Formula; Space group; Case; Theory; CRTA Seebeck coefficient α at a p-type doping level of 10²¹ cm⁻³ and 600 K [μV K⁻¹]; m*_cond (p = 10²¹ cm⁻³, T = 600 K) [m_0]; Fermi surface complexity factor at a hole concentration of 10²¹ cm⁻³ and 600 K; Maximum p-type power factor at 600 K (τ = 10 fs) [μW/(cm K²)]; p-type PF_max (best axis, 600 K, τ = 10 fs) [μW/(cm K²)]; Thermoelectric power factor (PF) anisotropy ratio, best/worst axis, with hole doping optimised for the best axis (T = 600 K)
monoclinic Cd2Ni3O8; No. 12; temperature: 600, bands: hse06, doping: 21; Boltzmann transport at a constant relaxation time (r2SCAN's bands fitted to HSE06's, with spin-orbit coupling); 171; 3.82; 1.0; 21.6; 36.2; 7.2